{"compound": "Ca6SnGeO2", "space_group": "P4/mmm, #123", "method": "SevenNet-0 (machine-learned potential)", "unit-cell volume [Å³]": 219.5, "number of formula units Z": 1}
{"compound": "Cd3Zn2S5", "space_group": "I-4m2", "method": "MS-PBEl", "unit-cell volume [Å³]": 469.8, "number of formula units Z": 2}
{"compound": "CsAs4O6Br", "space_group": "P6/mmm, #191", "method": "r2SCAN+rVV10", "unit-cell volume (Z = 1) [Å³]": 227.8}
{"compound": "Ba2UCuO6", "space_group": "Fm-3m", "method": "optB88-vdW+U", "unit-cell volume (Z = 4) [Å³]": 598.8}
{"compound": "K4HfS4", "space_group": "P4_2/nmc, #137", "method": "r2SCAN+rVV10", "unit-cell volume (Z = 2) [Å³]": 549.4}
{"compound": "Y2CoIn8", "space_group": "P4/mmm, #123", "method": "PET-OMat-S (machine-learned potential)", "unit-cell volume [Å³]": 259.2, "number of atoms in the cell": 11, "volume per atom [Å³]": 23.56}
{"compound": "CdMn2ZnTe4", "space_group": "Pm, #6", "method": "MACE-MPA-0 (machine-learned potential)", "unit-cell volume [Å³]": 265.0, "number of formula units Z": 1}
{"compound": "LiLa2O2(AsO4)", "space_group": "P-1, #2", "method": "DFT-r2SCAN", "unit-cell volume [Å³]": 279.4, "number of formula units Z": 2}
{"compound": "BaSr2Ca3", "space_group": "P4/mmm, #123", "method": "DFT-r2SCAN", "unit-cell volume (Z = 1) [Å³]": 306.8, "volume per atom [Å³]": 51.13}
{"compound": "K2MnS2", "space_group": "Ibam", "method": "r2SCAN+rVV10", "unit-cell volume (20 atoms) [Å³]": 522.2}
{"compound": "NbW3S4Se4", "space_group": "Imm2, #44", "method": "HSE06+D3(BJ)", "unit-cell volume (24 atoms) [Å³]": 436.4, "volume per atom [Å³]": 18.18}
{"compound": "CrN", "space_group": "P-6m2, #187", "method": "DFT-r2SCAN", "unit-cell volume (2 atoms) [Å³]": 15.99}
{"compound": "AgPdF3", "space_group": "I4/mcm, #140", "method": "DFT-r2SCAN", "unit-cell volume (Z = 4) [Å³]": 281.0}
{"compound": "CsBe4As2P", "space_group": "C2/m, #12", "method": "DFT-PBEsol", "remark": "doubtful: it relaxed to a cell whose proportions differ from the given one's by over 8%", "unit-cell volume [Å³]": 278.8, "number of atoms in the cell": 16}
{"compound": "ordered Cd0.75Hg0.25Te", "space_group": "Cm, #8", "method": "Stillinger-Weber (force field)", "unit-cell volume [Å³]": 542.6, "number of atoms in the cell": 16}
{"compound": "BiFe2CrO6", "space_group": "R3", "method": "r2SCAN+U", "unit-cell volume (hexagonal axes, Z = 3) [Å³]": 339.3}